DFT results

PBE run on RbLiSn2 [Fd-3m] finished: total magnetic moment = 0.00 μB per formula unit
r2SCAN+rVV10 run on Nb3InBi [No. 51] finished: net magnetic moment = 0.00 μB per formula unit
r2SCAN run on SrSiTeO6 [No. 182] finished: net magnetisation = 0.00 μB per formula unit
r2SCAN run on AgTl3Bi [No. 38] finished: net moment = 0.00 μB/formula unit
r2SCAN+U run on CaMnSbO6 [No. 163] finished: magnetic moment = 2.00 μB/formula unit
r2SCAN run on LiCuGa2O4 [No. 7] finished: magnetic moment = 0.00 μB/formula unit
r2SCAN run on VIr2Pt [No. 40] finished: total magnetic moment per formula unit = 0.00 μB
r2SCAN run on Li2MgHgAs2 [No. 115] finished: magnetic moment per formula unit = 0.00 μB
LDA run on Co3Ag2Ru3 [No. 156] (remark: not the ground state) finished: total spin moment = 3.46 μB per formula unit
r2SCAN+rVV10 run on NaErTi2O6 [No. 26] (remark: 4f moments left out) finished: magnetic moment per formula unit = 0.00 μB
PBEsol run on ramsdellite MnO2 [No. 62] finished: total magnetic moment = 0.00 μB per formula unit
r2SCAN run on L10 NiPt finished: net magnetic moment per f.u. = 1.30 μ_B
r2SCAN run on MgMnSiO4 [No. 74] finished: total spin moment per formula unit = 0.00 μB
r2SCAN run on Tl3SeBr [No. 36] finished: magnetic moment per formula unit = 0.00 μB
r2SCAN+U run on Tl3FeF6 [No. 225] finished: net moment = 0.00 μB/formula unit
r2SCAN run on MgCu4Sn [No. 216] finished: total magnetic moment = 0.00 μB per formula unit
HSE06+D3 run on matlockite-type BiOI finished: magnetic moment = 0.00 μB/formula unit
r2SCAN run on CuGeF6 [No. 139] finished: net moment per formula unit = 1.00 μB
r2SCAN+rVV10 run on Li5Ir2PdPt2 [No. 38] finished: total magnetic moment = 0.00 μB per formula unit
PBEsol run on VZn5Ag2 [I4/mmm] (remark: another spin order may be lower) finished: total spin moment = 0.68 μB per formula unit
PBE run on BaMg2Bi2 [No. 164] finished: net magnetic moment = 0.00 μB/formula unit
PBEsol+U run on rhombohedral FeF3 [R-3c] finished: net moment per formula unit = 0.00 μB
HSE06 run on NaScS2 [R-3m] finished: total magnetic moment = 0.00 μB per formula unit
r2SCAN run on SrBiSbO6 [No. 149] finished: net moment per formula unit = 0.00 μB
r2SCAN+U run on Ni3O4 [No. 12] finished: magnetic moment per formula unit = 0.00 μB
PBEsol+SOC run on Ta2VO6 [P-31m] (remark: other calculations of this phase find no net moment) finished: total spin moment = 2.99 μB per formula unit
r2SCAN run on BaCr2Si2O8 [No. 164] finished: net moment = 0.00 μB/formula unit
revPBE run on TiCl2 [Fm-3m] (remark: another spin order may be lower) finished: total spin moment = 2.00 μB per formula unit
PBEsol+SOC run on CsVSe2 [No. 15] finished: magnetic moment = 0.70 μB per formula unit
r2SCAN run on SrMo2O4 [No. 131] finished: net magnetic moment = 0.00 μB per formula unit
PBEsol run on CoAlGe [P4/nmm] finished: magnetic moment = 0.39 μB per formula unit
LDA run on Al2MnCu [No. 123] (remark: other calculations of this phase find no net moment) finished: magnetic moment = 2.07 μB/formula unit